Crystal	Symmetry	System	Method	Remark	Result
Sc6AgAu5	Cmmm	-	r²SCAN	-	reflectivity (450 nm) 30 %; reflectivity (550 nm) 30 %; reflectivity (633 nm) 49 %; reflectivity (650 nm) 51 %
SrAgIn	#44	(001) biaxial strain, ε = -0.75%	r²SCAN	-	lowest Γ-point phonon frequency excluding acoustic modes (imaginary reported as negative) 54.94 cm⁻¹
BaCeP₂	#166	-	r2SCAN + SOC	-	energy separation of the spin-split valence bands 0.00 meV; spin-splitting parameter α of the valence band 0.00 eV Å; energy separation of the spin-split conduction bands 0.00 meV; spin-splitting coefficient α for conduction electrons 0.00 eV Å
CsSO3F	P21/c	(100) surface, ending in F over O, from the bulk band edges	r²SCAN	-	surface ionization energy 7.2 eV
Cu2ZnSiTe4	I-4	temperature: 300	Boltzmann equation in PET-MAD, on a structure that the potential relaxed and DFT didn't	-	mean LTC at room temperature (phonon Boltzmann equation, machine-learned force field) 9.16 W/mK; lattice thermal conductivity (LTC) along the highest-LTC direction, MLFF-based BTE, 300 K 9.43 W/mK; min. principal κL (300 K, BTE, MLIP) 9.03 W/mK; anisotropy factor κ_lat(max)/κ_lat(min) at room temperature from the BTE with MLIP force constants 1.04; average lattice thermal conductivity without isotope scattering at room temperature from the Boltzmann transport equation with a machine-learned interatomic potential 9.37 W/mK; mean relative phonon linewidth at room temperature (BTE, machine-learning potential) 1.13 %
Ba₃Mn₂S₆	#139	magnetic moments reversed on every other (110) plane	BEEF-vdW	-	calculated Eg 0.0 eV
RbK₂InCl₄	#10	(001) biaxial strain, ε = -0.75%	HISS	-	calculated minimum direct band gap 4.682 eV
strontium cobaltate (SrCoO₃)	#36	-	HSE06	-	calculated Eg (one spin channel) 2.00 eV
Ba₅Nb₁.₅Ta₂.₅O₁₅	#164	statistically disordered mixed crystal	r²SCAN	-	average first-neighbour Nb–O interatomic distance 1.96 Å; average first-neighbour Ta–O interatomic distance 1.96 Å
ScTa₃C₄	#65	-	r²SCAN	-	elastic constant C44 201 GPa; elastic constant C55 259 GPa; elastic constant C66 200 GPa
Ba₂CrO₄(100) surface	#62	O (out of BaO) termination above Ba (out of BaO) and Ba	r2SCAN+U	-	specific surface energy 0.9 J/m2
LaCu₃Rh₄O₁₂	#204	-	HSE06	-	high-frequency dielectric constant 9.53; refractive index n 3.09; optical birefringence 0.000; reflectance in the transparent region below the gap 0.261; clamped-ion polarisability 36.5 Å³ per formula unit
Ag₂CdSiSeS₃	#8	T/K = 300	r²SCAN	-	frequency at which the normalised accumulated lattice thermal conductivity for 100 nm crystallites reaches 50% 29 cm⁻¹; frequency at which the normalised accumulated lattice thermal conductivity for 100 nm crystallites reaches 90% 157 cm⁻¹
Cs₂RbMn₂F₇	#139	-	r2SCAN+U	-	frequency of the highest phonon mode 464 cm⁻¹; highest longitudinal-optic mode frequency at the Brillouin zone centre 452 cm⁻¹; average phonon frequency 181 cm⁻¹; ΘD from the first moment of the phonon DOS 348 K; maximum phonon gap 0 cm⁻¹; zero-point energy (ZPE) 33.7 meV per atom
CuPN₂	#122	-	mBJ	-	calculated difference between the lowest direct gap and the fundamental band gap in mBJ 0.21 eV
BaIr₂O₆	#146	-	r²SCAN	-	Fermi-level density of states g(EF) in the presence of SOC 0.44 per eV per atom
Ga2Se2S	Cc	electrons	HSE06 + SOC	-	thermoelectric power at room temperature and a carrier density of 1e+18 cm⁻³ -301 uV/K; thermoelectric power at room temperature and a carrier density of 1e+19 cm⁻³ -126 uV/K; thermoelectric power at room temperature and a carrier density of 1e+20 cm⁻³ -36 uV/K
HfTi₃Si₂C₆	#156	(0001) biaxial strain, ε = -1.5%	PBEsol	doubtful	orientationally averaged electronic relative permittivity εr,∞ 18.06; n_avg (long-wavelength limit, mean over directions) 4.250
Th2AlH4	I4/mcm	(101) surface, ending in H over Th	r²SCAN	-	specific surface energy 1.1 J/m2
TiCo₄Si₂	#136	-	r²SCAN	-	magnetic polarization J 0.85 T; spin polarization ratio at the Fermi level -16 %
In₅GaAs₂Sb₄	#6	uniaxial strain ∥ [010]: +1%	r²SCAN	-	electronic DOS in a window of about ±0.4 eV centered on the Fermi energy 0.460 states/eV per atom; strain energy per atom 0.475 meV per atom; σ_uniaxial (tensile > 0) 0.535 GPa
rhodium diantimonide (RhSb₂)	#58	-	r²SCAN	-	electronic DOS at the Fermi energy 0.23 per eV per atom
chalcostibite CuSbS2	Pnma	+2.4% uniaxial strain along [100]	HSE06	-	lowest Γ-point phonon frequency excluding acoustic modes (imaginary reported as negative) 35.53 cm⁻¹
Pt5Tl	Cmmm	-	PBEsol	without LO-TO splitting	maximum zone-center phonon frequency (no LO-TO splitting) 173 cm⁻¹
ScNiIrZn	#47	-	r²SCAN	metallic, and in good metals electrons carry most of the heat	Pugh's ratio B/G 2.40; longitudinal sound velocity vL 4.96 km s⁻¹; shear sound velocity 2.57 km s⁻¹; Debye-averaged speed of sound 2.88 km s⁻¹; Debye characteristic temperature 354 K; lower limit of lattice thermal conductivity 0.96 W/mK
K₃LiPu₂O₉	#164	-	r2SCAN+U	-	calculated Eg 1.7 eV
La₄Pt	#10	-	PBEsol	-	elastic Debye temperature θD 111.0 K
Mg₂Nb₂O₇	#2	-	r2SCAN shifted to the HSE06 gap	-	refractive index n for 589 nm light polarised at 53° to the c axis 1.96; refractive index at 589 nm in a direction 13° from the a axis 1.97; n(589 nm) at 36° from the b axis 2.03
C₁₄H₂₀CoN₁₀O₈	#2	-	r2SCAN+rVV10	-	energy offset ΔE to the next same-spin valence band 0.04 eV; absolute energy difference between the majority- and minority-spin VBMs 0.85 eV
Sr₃Pt₇Au₂	#166	-	r²SCAN	-	worst-axis resistivity scaling figure of merit ρ0 × λ 21.5 ×10⁻¹⁶ Ω m²
MnPdPt₂O₆	#10	-	r2SCAN+U	-	formation energy -1.0 eV atom⁻¹
Ca₂BiI	#74	-	PBEsol	doubtful: the gap is so narrow that the bands may be inverted	electron effective mass 0.26 mₑ